Computed values

1. Li3Mo8O32Pr4Sc [C2]: r2SCANh volume of the conventional unit cell (Z = 2) 1225 Å³
2. CuKTe [P6_3/mmc]: r²SCAN volume of the conventional unit cell 517.5 Å³, number of atoms in the cell 18, volume per atom 28.75 Å³
3. AgCuF8Ti [P3m1]: GGA-PBEsol (remark: doubtful) volume of the conventional unit cell 140.6 Å³, number of formula units Z 1
4. MgZn5Se2Te4 [P3m1]: HSE volume of the conventional unit cell (12 atoms) 332.5 Å³
5. K [Fm-3m]: SevenNet-l3i5 (machine-learned potential) volume of the conventional unit cell (4 atoms) 300.0 Å³, volume per atom 75.01 Å³
6. YPd [Pm-3m]: r²SCAN volume of the conventional unit cell 42.80 Å³, number of atoms in the cell 2
7. AlBNSb [R3m]: PET-OMat-S (machine-learned potential) volume of the conventional unit cell (hexagonal axes) 178.7 Å³, number of formula units Z 3
8. BaPbTe2 [R-3m]: PET-OMat-S (machine-learned potential) volume of the conventional unit cell (hexagonal axes, Z = 3) 480.0 Å³
9. AlMoO3 [R32]: r2SCAN+U volume of the conventional unit cell (hexagonal axes, 30 atoms) 303.9 Å³, volume per atom 10.13 Å³
10. GaInN4ZnZr [Pm]: GGA-PBEsol volume of the conventional unit cell (Z = 1) 107.6 Å³
11. Hg3Te5Zn2 [I-4m2]: PET-OMAD-S+D3(BJ) (machine-learned potential) volume of the conventional unit cell 613.1 Å³, number of atoms in the cell 20
12. BeBi4CdGe2 [I-4]: SevenNet-0 (machine-learned potential) volume of the conventional unit cell 524.1 Å³, number of formula units Z 2
13. iron (Fe) [Fm-3m]: LDA (remark: doubtful) volume of the conventional unit cell 38.50 Å³, number of atoms in the cell 4
14. rhombohedral bismuth [R-3m]: GGA-PBEsol volume of the conventional unit cell (hexagonal axes, 6 atoms) 206.0 Å³, volume per atom 34.34 Å³
15. H4KRb2Tl [Cmmm]: r2SCAN+D3(BJ)-ATM+SOC volume of the conventional unit cell 368.1 Å³, number of atoms in the cell 16
16. Heusler Ag2InPr: r²SCAN volume of the conventional unit cell (16 atoms) 361.8 Å³